SnSiO4 (F-43m) | GGA-PBE (remark: doubtful) | unit-cell volume 548.9 Å³ | number of atoms in the cell 24 | volume per atom 22.87 Å³
TaW3 (R-3m) | GGA-PBE | unit cell volume (hexagonal axes, 36 atoms) 609.3 Å³
ReS32Ti15 (Cm) | r²SCAN | conventional cell volume (96 atoms) 1885 Å³
BiSbSnTe4 (R3m) | LDA | unit cell volume (hexagonal axes, 21 atoms) 669.3 Å³
face-centered cubic Nb | MACE-MPA-0 (machine-learned potential) | cell volume 75.03 Å³ | number of atoms in the cell 4
Pr4Sc3Rh5O18 (P21) | r²SCAN | volume of the conventional unit cell (Z = 2) 710.4 Å³
CN5Zr6 (P-3m1) | r²SCAN | volume of the conventional unit cell (12 atoms) 146.8 Å³ | volume per atom 12.23 Å³
GeMgO3Sn (Cm) | r²SCAN | unit-cell volume (24 atoms) 379.8 Å³
C5Hf4Nb (I4/m) | SevenNet-l3i5 (machine-learned potential) | unit cell volume 245.9 Å³ | number of formula units Z 2
Mn6O12Te (R-3) | r²SCAN | unit cell volume (hexagonal axes, 57 atoms) 595.6 Å³ | volume per atom 10.45 Å³
PSbSe2Te (Cm) | rVV10 | cell volume (Z = 4) 566.4 Å³
NaSe (R3m) | PET-MAD-S 1.6+D3(BJ) (machine-learned potential) | conventional cell volume (hexagonal axes) 296.4 Å³ | number of atoms in the cell 12 | volume per atom 24.70 Å³